H-LaBO₃ was studied in HSE06+D3, where its magnetic moment equals 0.00 μB per formula unit.

Within r2SCAN+U, FeCr₂O₆ (P4₂/mnm) is found to have a magnetic moment of 2.00 μB/formula unit.

Within r²SCAN, BeSiB₂N₄ (Pc) is found to have a magnetic moment per formula unit of 0.00 μB.

Within WC, MoFeCo₂P₂ (P-62m) (remark: another spin order may be lower) is found to have a magnetic moment of 2.51 μB/formula unit.

Within r2SCAN+rVV10, K2LuSbSe4 (P2/m) is found to have a magnetic moment of 0.00 μB per formula unit.

Within r2SCAN+D4, CdAs₂ (Pna2₁) is found to have a total spin moment per formula unit of 0.00 μB.

K₄Mg₂OsTaO₆F₆ (P4/nmm) was studied in r2SCAN+rVV10, where its magnetic moment per formula unit equals 0.00 μB.

Pb₂Sn₂O₇ (Fd-3m) was studied in r2SCAN+rVV10, where its magnetic moment equals 0.00 μB per formula unit.

Within r2SCAN+rVV10, SrAgVTe₃ (P2₁/m) is found to have a net magnetic moment of 2.02 μB per formula unit.

K₃BiTe₃ (P2₁3) was studied in r2SCAN+rVV10, where its net moment per formula unit equals 0.00 μB.

Within r2SCAN+U, CsK2NpCl6 (P21/c) is found to have a total spin moment per formula unit of 4.0 μB.

Within r²SCAN, FeCrO3 (R3c) is found to have a magnetic moment of 0.00 μB/formula unit.

Within r²SCAN, TiBe₁₅Si₁₆As₃₂ (I-4) (remark: the magnetic order is undecided) is found to have a total magnetic moment of 2.00 μB/formula unit.

Within optB86b-vdW, AlSiTe3 (P-31m) is found to have a net magnetic moment of 0.00 μB per formula unit.

Hf₂Ta₅Pd (P4/mmm) was studied in PBE, where its net moment per formula unit equals 0.00 μB.

Ba₂Sr₂Y₂Cu₆O₁₃ (Fmm2) was studied in r2SCAN+U, where its magnetic moment equals 0.00 μB/formula unit.

Co₂PCl (P-4m2) was studied in PW91 (remark: another spin order may be lower), where its total magnetic moment equals 1.39 μB/formula unit.

Within r2SCAN+rVV10, Na₃NpSn₂Te₆ (C2/m) is found to have a magnetic moment per formula unit of 0.00 μB.

Within r²SCAN, K₂GeSi (P23) is found to have a magnetic moment per formula unit of 0.00 μB.

Within r²SCAN, AgAuS₂ (C2/m) is found to have a net magnetic moment of 0.00 μB/formula unit.

Within r2SCAN+rVV10, RbGdS₄ (P4/nbm) is found to have a magnetic moment per formula unit of 0.00 μB.

Within vdW-DF2, K₃GdF₆ (P2₁/c) is found to have a magnetic moment of 7.0 μB per formula unit.

Within r²SCAN, RbBr2Cl (R3m) is found to have a magnetic moment of 0.00 μB/formula unit.

In2SnBr6 (R3) was studied in r2SCAN+rVV10, where its magnetic moment equals 0.00 μB per formula unit.

Within r2SCAN+rVV10, Cu₂HgSnTe₂Se₂ (C2) is found to have a net moment m per formula unit of 0.00 μ_B.

Within revTPSS, dioptase (CuSiO₃·H₂O) (remark: in its own antiferromagnetic order) is found to have a total magnetic moment per formula unit of 0.00 μB.

Within r²SCAN, HgCd₂O₃ (C2/m) is found to have a magnetic moment per formula unit of 0.00 μB.

Within r²SCAN, SrPdCd₂ (Cmcm) is found to have a total magnetic moment per formula unit of 0.00 μB.

Within r²SCAN, Al₃RuO₆ (R3) (remark: the magnetic order is undecided) is found to have a total spin moment of 1.0 μB/formula unit.

Within r2SCAN+U, AgMnF₃ (P6₃/mmc) is found to have a net magnetic moment of 0.00 μB per formula unit.

LaFeNiAs2 (I-4m2) was studied in r²SCAN, where its magnetic moment equals 0.00 μB per formula unit.

Within r2SCAN+rVV10, SnIrS₄ (P6₃/mmc) is found to have a magnetic moment per formula unit of 0.00 μB.